Computed values

When cubic indium nitride is calculated with AM05, the cell volume is 124.3 Å³, the number of formula units Z is 4 and the volume per atom is 15.54 Å³.
When ZrNbC2 [#123] is calculated with DFT-PBE, the cell volume is 48.35 Å³ and the number of formula units Z is 1.
When Ni2GaAl [#123] is calculated with DFT-PBE, the cell volume is 49.04 Å³ and the number of formula units Z is 1.
We ran MACE-MPA-0 (machine-learned potential) on ZrSn3O8 [I-42m] and found that its cell volume is 285.8 Å³ and its number of formula units Z is 2.
When Mg2Y3In [P4/mmm] is calculated with PET-OMAD-S (machine-learned potential), the cell volume is 156.9 Å³, the number of atoms in the cell is 6 and the volume per atom is 26.14 Å³.
When magnesium metastannate (MgSnO3) [#155] is calculated with DFT-PBE, the cell volume (hexagonal axes) is 359.2 Å³ and the number of atoms in the cell is 30.
When NiPd3Au3Al [#15] is calculated with DFT-PBEsol, the cell volume is 474.3 Å³ and the number of formula units Z is 4.
When Mg32MoPt16Sn15 [#1] is calculated with DFT-r2SCAN, the cell volume is 1237 Å³ and the number of atoms in the cell is 64.
When chalcopyrite cadmium tin phosphide is calculated with r²SCAN+D3, the cell volume (Z = 4) is 402.1 Å³.
When lutetium (Lu) [#194] is calculated with HSEsol, the cell volume (2 atoms) is 58.88 Å³ and the volume per atom is 29.44 Å³.
When AgGa2AsSe2 [#119] is calculated with DFT-r2SCAN, the cell volume (Z = 2) is 290.7 Å³.
When MgZn5O6 [#8] is calculated with MACE-MPA-0 (machine-learned potential), the cell volume (Z = 2) is 296.8 Å³.